Simulation summary

[DFT-r2SCAN] Sr5(PO4)3(OH) in P63: electric field gradient Vzz at H = 4.57 ×10²¹ V/m², asymmetry parameter η of the H EFG tensor = 0.00, absolute value of eQV_zz/h at the hydrogen nucleus = 0.316 MHz, highest zero-field quadrupole resonance frequency of the H nuclei = 0.237 MHz, electric field gradient Vzz at P = -0.31 ×10²¹ V/m², asymmetry parameter η of the P EFG tensor = 0.99
[r²SCAN+SOC] BaPt₂P₃ in P2₁/c (remark: The undoped crystal's own electrons and holes change the coefficient by 10 μV/K or more up to 10¹⁸ per cm³ at 300 K, up to 10²⁰ at 600 K and up to 10²⁰ at 900 K, and the second set's often at heavier doping and lower temperature too. Those values hang on the gap, and on giving electrons and holes the same relaxation time. r2SCAN usually makes a gap too narrow. HSE06 gives these bands a gap of 0.46 eV): relaxation-time-normalized electrical conductivity of the undoped crystal along its most conductive axis at 300 K = 0.082 ×10¹⁸ per Ω m s, relaxation-time-normalized electrical conductivity of the undoped crystal along its most conductive axis at 600 K = 1.4 ×10¹⁸ per Ω m s, relaxation-time-normalized electrical conductivity of the undoped crystal along its most conductive axis at 900 K = 5.0 ×10¹⁸ per Ω m s, relaxation-time-normalized conductivity at 300 K (undoped, second-highest principal value) = 0.060 ×10¹⁸ per Ω m s, relaxation-time-normalized conductivity at 600 K (undoped, second-highest principal value) = 0.92 ×10¹⁸ per Ω m s, relaxation-time-normalized conductivity at 900 K (undoped, second-highest principal value) = 2.8 ×10¹⁸ per Ω m s